Crystal	Space group	Method	Remark	Result
zirconium(IV) selenide	Pca21	SevenNet-l3i5 (machine-learned potential)	-	conventional cell volume 283.0 Å³; number of formula units Z 4
tantalum palladium antimonide (Ta6PdSb)	Pm-3	r2SCAN	-	conventional cell volume 142.8 Å³; number of atoms in the cell 8; volume per atom 17.85 Å³
intermetallic Ta3Cr4	I4/mmm	PBEsol	-	conventional cell volume 194.8 Å³; number of atoms in the cell 14; volume per atom 13.91 Å³
delafossite PtCoO2	-	r2SCAN	-	conventional cell volume (hexagonal axes) 123.3 Å³; number of formula units Z 3
lutetium gallium telluride (Lu4GaTe3)	P2/c	r2SCAN	-	conventional cell volume 433.3 Å³; number of formula units Z 2
zirconium vanadium chromium carbide (ZrV2CrC4)	R3m	r2SCAN	doubtful	conventional cell volume (hexagonal axes) 238.1 Å³; number of atoms in the cell 24; volume per atom 9.919 Å³
ScSI	Pmmn	r2SCAN+D3	-	conventional cell volume (Z = 2) 177.1 Å³
gold antimonide (AuSb)	Cmcm	SOGGA	doubtful: it relaxed to a cell whose proportions differ from the given one's by over 8%	conventional cell volume (Z = 4) 183.7 Å³
indium technetium oxide (InTc3O12)	R3c	r2SCAN	-	conventional cell volume (hexagonal axes, 96 atoms) 1901 Å³
AgPd2AuSn2	P-3m1	PBEsol	-	conventional cell volume 105.7 Å³; number of formula units Z 1
TaAsP	Cm	PET-MAD-S 1.6 (machine-learned potential)	-	conventional cell volume (Z = 8) 407.5 Å³
tantalum iridium arsenide (Ta4Ir5As5)	I-4	r2SCAN	-	conventional cell volume 533.1 Å³; number of formula units Z 2
potassium zinc phosphide (KZn4P3)	R-3m	r2SCAN+rVV10	-	conventional cell volume (hexagonal axes, Z = 3) 470.9 Å³; volume per atom 19.62 Å³
intermetallic Co2Pd	P-3m1	MEAM (force field)	-	conventional cell volume (3 atoms) 37.37 Å³; volume per atom 12.46 Å³
NdScO3	Pnma	HSE06	-	conventional cell volume 258.2 Å³; number of atoms in the cell 20; volume per atom 12.91 Å³
BaCaReN3	P63/mmc	r2SCAN	-	conventional cell volume 229.6 Å³; number of formula units Z 2